Calculated properties

MnAu5 (Amm2) by PET-OMat-S (machine-learned potential) => Debye temperature from elastic wave velocities 156.1 K
trigonal CaMg₅As₄ (No. 164) by DFT-LDA => electron effective mass m* 0.36 m_e
rhombohedral Ca₄Zn₃Sn (No. 166) by r²SCAN => main component Vzz of the EFG tensor at Sn -0.03 ×10²¹ V/m²
trigonal Cs₂TiNb₆O₁₈ (No. 164) by r²SCAN => absolute value of the nuclear quadrupole coupling constant of titanium 0.986 MHz, highest pure quadrupole resonance frequency of titanium 0.211 MHz, main component Vzz of the EFG tensor at Nb -2.64 ×10²¹ V/m², asymmetry parameter of the electric field gradient at Nb 0.39, absolute value of the nuclear quadrupole coupling constant of niobium 20.5 MHz, highest pure quadrupole resonance frequency of niobium 3.37 MHz
tetragonal MgHfN₂ (No. 141) by AMSET (on HSE06's bands) => photodiode electron mobility μn 467.9 cm² V⁻¹ s⁻¹, hole mobility in the photodiode 210.5 cm² V⁻¹ s⁻¹
orthorhombic CsCuSe₄ (No. 19) by r²SCAN+rVV10 => shear modulus G 12 GPa, Young's modulus 30 GPa
monoclinic ScWMo₄ (No. 12), uniaxial [001] strain of +1% by PET-MAD-S 1.6 (machine-learned potential) => total energy per atom referenced to zero strain 1.241 meV atom⁻¹, uniaxial stress (tension positive) 2.467 GPa
rhombohedral Au₂TlBiCl₆ (No. 148) by MACE-MPA-0 (machine-learned potential) => average volume per atom 33.2 A^3/atom
sinoite (Si₂N₂O), missing Si atom by HSE (remark: v_Si(-4) may not be converged; v_Si can rearrange into a lower defect; shallow levels aren't counted) => minimum stable charge -4 e
rhombohedral CaGa₂Ge₂As₂ (No. 166) by r²SCAN+rVV10 => average volume per atom 22.6 A^3/atom
I4/m Nb21S8(110) on P63/mmc C(0001) by r²SCAN+rVV10 => work of interfacial separation 1.21 J/m², shortest nearest-neighbor distance across the interface 2.29 Å, work function difference (Nb₂₁S₈ minus C) -0.764 eV
Sr6Pd2O (P21/c) by r²SCAN => main component Vzz of the EFG tensor at O 1.68 ×10²¹ V/m², asymmetry parameter of the electric field gradient at O 0.45, absolute value of the nuclear quadrupole coupling constant of oxygen 1.04 MHz, highest pure quadrupole resonance frequency of oxygen 0.300 MHz
Mg6Rh5Au (Cmmm) by r²SCAN => D(EF) 0.40 per eV per atom
rhombohedral GdGePO (No. 166) by r²SCAN+rVV10 => E_above_hull 68 meV atom⁻¹, E_coh per atom 5.53 eV per atom, ρ 6.04 g/cm3
enargite (Cu₃AsS₄), Fe-for-As substitution, 1 in every 4 substituted by SevenNet-l3i5 (machine-learned potential) => ΔE_sub -0.74 eV
olivine-type MgAl₂S₄ by r²SCAN => ΔEf -1.40 eV per atom